DFT results

Calculations on orthorhombic Pd3Zn2Al (Cmmm) with HSE06 yield a conventional cell volume of 170.6 Å³, a number of formula units Z of 2 and a volume per atom of 14.21 Å³.
Calculations on Ba2MgUO6 (Fm-3m) with PBEsol yield a conventional cell volume of 580.9 Å³, a number of atoms in the cell of 40 and a volume per atom of 14.52 Å³.
With PBEsol, we obtain for tetragonal Cs2InAlBr4Cl2 (I4/mmm) a conventional cell volume of 659.3 Å³ and a number of formula units Z of 2.
With PBEsol, we obtain for Lu2O3 (R-3c) a conventional cell volume (hexagonal axes, 30 atoms) of 402.7 Å³.
Calculations on orthorhombic TiNiGe2 (Pmn21) with PBEsol yield a conventional cell volume (Z = 2) of 114.5 Å³.
Calculations on tetragonal Ba2BeF6 (I4/mmm) with r2SCAN0 yield a conventional cell volume (Z = 2) of 244.6 Å³ and a volume per atom of 13.59 Å³.
Calculations on tetragonal CaAl2Te4 (P4/nbm) with WC yield a conventional cell volume of 423.3 Å³ and a number of atoms in the cell of 14.
Calculations on fcc titanium with MACE-MPA-0 (machine-learned potential) yield a conventional cell volume (4 atoms) of 69.56 Å³.
Calculations on MgIn2GeO6 (P4/mmm) with MACE-MPA-0 (machine-learned potential) yield a conventional cell volume (Z = 1) of 113.3 Å³.
Calculations on tetragonal Cs3RbPb2Si2 (I-4c2) with HSE06 yield a conventional cell volume (64 atoms) of 2780 Å³.
Calculations on orthorhombic CuRuO4 (Pnc2) with r²SCAN yield a conventional cell volume of 119.8 Å³ and a number of formula units Z of 2.
With PET-OMAD-S (machine-learned potential), we obtain for orthorhombic WMoO6 (Cmm2) a conventional cell volume of 446.9 Å³, a number of atoms in the cell of 32 and a volume per atom of 13.96 Å³.
Calculations on tetragonal samarium oxychloride (P4/nmm) with r²SCAN yield a conventional cell volume (Z = 2) of 107.4 Å³.
Calculations on hexagonal cobalt(III) chloride (P63/mcm) with rev-vdW-DF2 yield a conventional cell volume (8 atoms) of 169.2 Å³.
With PBEsol, we obtain for orthorhombic Ga2AlP3 (C222) a conventional cell volume (24 atoms) of 485.6 Å³.
With r²SCAN, we obtain for orthorhombic Tm2Co2Al (Immm) a conventional cell volume (Z = 2) of 178.0 Å³.
With r²SCAN, we obtain for tetragonal Ti2Co2RhIrAl2 (P-4m2) a conventional cell volume (Z = 1) of 107.0 Å³.
Calculations on trigonal Ga2NP (P3m1) with AM05 yield a conventional cell volume (4 atoms) of 62.22 Å³.
Calculations on rhombohedral Sr4IrS6 (R-3c) with r²SCAN yield a conventional cell volume (hexagonal axes) of 1582 Å³ and a number of atoms in the cell of 66.
Calculations on cubic tin dioxide (Fd-3m) with PET-OMAD-S (machine-learned potential) yield a conventional cell volume (48 atoms) of 719.5 Å³ and a volume per atom of 14.99 Å³.
With PBE, we obtain for orthorhombic Au4Br3Cl (Imm2) a conventional cell volume of 502.0 Å³ and a number of atoms in the cell of 16.
Calculations on Pb3Nb2SnO9 (P-3m1) with r2SCAN+rVV10 yield a conventional cell volume of 201.0 Å³ and a number of formula units Z of 1.
With PET-OMAD-S (machine-learned potential), we obtain for orthorhombic Al2NP (Pmn21) a conventional cell volume (Z = 2) of 116.5 Å³.
With PBEsol, we obtain for monoclinic Ho3NbO7 (P21/c) a conventional cell volume of 579.5 Å³, a number of atoms in the cell of 44 and a volume per atom of 13.17 Å³.